First-principles data

Crystal; Symmetry; Functional; Result
(OF2)(PF5); P-1, triclinic; r2SCAN+rVV10; "shear modulus G 5 GPa; Young's modulus of elasticity 13 GPa"
MgTe6O13; R-3, rhombohedral; DFT (r2SCAN); "shear modulus G 35.1 GPa; Young's modulus of elasticity 84.3 GPa; Poisson ratio 0.20; calculated density 5.76 g/cm3; bulk modulus of elasticity 47.1 GPa; universal anisotropy factor AU 0.62"
MnNi4Ga3; P4/mmm, tetragonal; DFT (r2SCAN); "shear modulus G 44 GPa; Young's modulus of elasticity 121 GPa"
Ca2GaTaO6; P21/c; DFT (r2SCAN); "shear modulus G 97.2 GPa; Young's modulus of elasticity 248 GPa; Poisson ratio 0.28; calculated density 6.18 g/cm3; bulk modulus of elasticity 185 GPa; universal anisotropy factor AU 0.08"
CuRuO4; Pnc2; DFT (r2SCAN); "shear modulus G 82.7 GPa; Young's modulus of elasticity 217 GPa; Poisson ratio 0.31; calculated density 6.34 g/cm3; bulk modulus of elasticity 191 GPa; universal anisotropy factor AU 0.14"
FeCoNi4; Pmmm, orthorhombic; DFT (r2SCAN); "shear modulus G 98 GPa; Young's modulus of elasticity 255 GPa"
Sr2HfTaO6; P21/c; r2SCAN+rVV10; "shear modulus G 78 GPa; Young's modulus of elasticity 204 GPa"
Ir2TaAl; P4/mmm, tetragonal; DFT (r2SCAN); "shear modulus G 146 GPa; Young's modulus of elasticity 372 GPa; Poisson ratio 0.27; calculated density 16.8 g/cm3; bulk modulus of elasticity 275 GPa; universal anisotropy factor AU 0.14"